| Formula | Space group | Functional | Remark | ne − no |
|---|---|---|---|---|
| CaTiIrGa | F-43m | HLE16 | - | 0.000 |
| Ba2H3Br | P-3m1 | r2SCAN | doubtful: two programs disagree under PBEsol | -0.093 |